{"formula": "copper gallium oxide (CuGaO2)", "sg": "P3m1", "xc": "DFT-PBE", "cell volume [Å³]": 50.24, "number of formula units Z": 1, "volume per atom [Å³]": 12.56}
{"formula": "W6PtAl", "sg": "Pm-3", "xc": "optPBE-vdW", "conventional cell volume [Å³]": 127.5, "number of atoms in the cell": 8}
{"formula": "defect chalcopyrite cadmium thiogallate", "sg": "I-4", "xc": "DFT-PBEsol", "cell volume V (Z = 2) [Å³]": 310.0, "volume per atom [Å³]": 22.14}
{"formula": "Rb2KInI4", "sg": "P2/m", "xc": "DFT (r2SCAN)", "conventional cell volume (8 atoms) [Å³]": 377.4, "volume per atom [Å³]": 47.18}
{"formula": "Sr3Ce2ThP6", "sg": "C2/m", "xc": "r2SCAN+rVV10", "volume of the conventional unit cell [Å³]": 643.4, "number of atoms in the cell": 24}
{"formula": "CaRuCoSi2", "sg": "I-4m2", "xc": "DFT (r2SCAN)", "cell volume V [Å³]": 159.1, "number of formula units Z": 2}
{"formula": "PdAu3Cu2In3", "sg": "P-62m", "xc": "DFT (r2SCAN)", "cell volume V (Z = 1) [Å³]": 155.4}
{"formula": "Al3P2N", "sg": "I-4m2", "xc": "DFT (LDA)", "cell volume V (12 atoms) [Å³]": 192.8}